Calculated properties

DFT-PBEsol predicts that Sc2AlN3 in C2/m has a unit cell volume of 247.3 Å³ and a number of atoms in the cell of 24. DFT-PBEsol gives Al3P2N in Cmc21 a conventional cell volume (Z = 4) of 391.8 Å³. HSE06+D3(BJ) predicts that Al4TeSe3At4 in P1 has a conventional cell volume of 383.4 Å³ and a number of formula units Z of 1. BEEF-vdW gives YRuSi in P-6m2 a unit-cell volume of 58.38 Å³ and a number of formula units Z of 1. DFT-PBEsol predicts that TaCo2 in Fd-3m has a conventional cell volume (24 atoms) of 293.2 Å³. DFT-PBE predicts that MgTm4Co in F-43m has a unit-cell volume (Z = 16) of 2389 Å³. PET-MAD-S 1.6 (machine-learned potential) predicts that Rb2NaAgTiSe4 in C222 has a volume of the unit cell (18 atoms) of 565.7 Å³. hybrid DFT (HSE06) gives Rb3CrO3F3 in R3 a cell volume V (hexagonal axes, 30 atoms) of 549.0 Å³ and a volume per atom of 18.30 Å³. MACE-MPA-0 (machine-learned potential) predicts that scheelite-type BaWO4 has a volume of the conventional unit cell of 423.3 Å³ and a number of formula units Z of 4. r²SCAN+rVV10 gives Ti3AlC2 in P6_3/mmc a cell volume V (Z = 2) of 151.2 Å³ and a volume per atom of 12.60 Å³. r²SCAN+rVV10 gives Zr2AgIn in P4/mmm a conventional cell volume (Z = 1) of 82.27 Å³. DFT (r2SCAN) predicts that Ba4Bi2O in I4mm has a unit cell volume of 530.0 Å³, a number of formula units Z of 2 and a volume per atom of 37.86 Å³. PW91 gives B4 ZnO a cell volume (4 atoms) of 48.93 Å³ and a volume per atom of 12.23 Å³. DFT (r2SCAN) predicts that Hg4Zn3Se2Te5 in R3m has a conventional cell volume (hexagonal axes, Z = 3) of 1291 Å³. SevenNet-0 (machine-learned potential) predicts that Au3NbSe2Te2 in Cmm2 has a unit-cell volume (Z = 2) of 499.4 Å³ and a volume per atom of 31.21 Å³. HSEsol gives BeAl4GeN6 in P2_1 a cell volume of 472.8 Å³, a number of formula units Z of 4 and a volume per atom of 9.850 Å³. DFT (r2SCAN) gives SrGaAsO in P6_3mc a volume of the unit cell (8 atoms) of 165.8 Å³ and a volume per atom of 20.73 Å³. DFT-PBEsol predicts that Al5S6 in C2/m has a unit cell volume of 375.7 Å³, a number of formula units Z of 2 and a volume per atom of 17.08 Å³. DFT (r2SCAN) gives CaMg in Pm-3m a unit cell volume of 62.66 Å³, a number of formula units Z of 1 and a volume per atom of 31.33 Å³. DFT (r2SCAN) gives La2ZnSi in Pmc2_1 a cell volume (Z = 2) of 213.3 Å³ and a volume per atom of 26.66 Å³. DFT (LDA) predicts that TaNbN2 in Pmm2 has a unit cell volume of 41.86 Å³ and a number of formula units Z of 1. rMS-RPBEl predicts that ScPtNiCu in Pmmm has a unit cell volume (Z = 1) of 56.18 Å³ and a volume per atom of 14.05 Å³. DFT-PBEsol predicts that CoPtNi4Al8 in P2/m has a volume of the unit cell (14 atoms) of 185.6 Å³. DFT-PBEsol gives MgFe6Ge4 in R-3m a conventional cell volume (hexagonal axes) of 415.4 Å³ and a number of formula units Z of 3. DFT (r2SCAN) gives ReMn3Al5Si3 in P4mm a unit cell volume of 154.4 Å³ and a number of formula units Z of 1. DFT (r2SCAN) gives In2TeSe in R3m a conventional cell volume (hexagonal axes) of 408.8 Å³, a number of formula units Z of 3 and a volume per atom of 34.07 Å³. HSE12 gives Mg2ScNi3 in P4/mmm a unit cell volume (6 atoms) of 86.47 Å³. r²SCAN+U gives BaMnAlF7 in C2/c a volume of the conventional unit cell (80 atoms) of 1034 Å³. rMS-RPBEl gives Nb3V2W3 in Cmmm a unit cell volume of 255.0 Å³ and a number of formula units Z of 2. DFT (r2SCAN) gives SnC in R3m a cell volume V (hexagonal axes, Z = 24) of 772.8 Å³. DFT-PBEsol gives ZnAl in Pm-3m a unit-cell volume (2 atoms) of 31.21 Å³. DFT-PBE predicts that Al6PN2As3 in P31m has a cell volume V of 215.0 Å³ and a number of atoms in the cell of 12.